DFT results

Calculations on C7H12O10PbS (space group P-1) with r2SCAN+rVV10 yield a mean Bader basin volume (Pb) of 21.0 Å³, a mean Bader basin volume (H) of 2.9 Å³, a mean Bader basin volume (C) of 9.0 Å³, a mean Bader basin volume (O) of 16.5 Å³ and a mean Bader basin volume (S) of 5.1 Å³.